DFT results

Compound	Symmetry	System	Method	Result
lithium yttrium polyphosphate (LiYP₄O₁₂)	C2/c	-	r²SCAN	field gradient Vzz (Li) -0.167 ×10²¹ V/m²; field gradient's asymmetry (Li) 0.31; quadrupole coupling size (Li) 0.162 MHz; highest NQR line (Li) 0.082 MHz; field gradient Vzz (Y) 3.43 ×10²¹ V/m²; field gradient's asymmetry (Y) 0.98
NbVO₄	I4₁md	(100) surface plane, O-terminated, with NbVO₂ beneath, from the bulk band edges	HSE	surface ionization energy 7.01 eV